compound & symmetry & functional & result \\
\hline
Sc12Ni6In & Im-3 & DFT (r2SCAN) & states at the Fermi level per eV per atom of its element (Sc 3d) 0.89; states at the Fermi level per eV per atom of its element (Ni 3d) 0.39; states at the Fermi level per eV per atom of its element (In 5s) 0.009; states at the Fermi level per eV per atom of its element (In 5p) 0.37 \\
Ag3Au5 & P-1 & DFT (r2SCAN) & states at the Fermi level per eV per atom of its element (Ag 4d) 0.044; states at the Fermi level per eV per atom of its element (Au 5d) 0.073 \\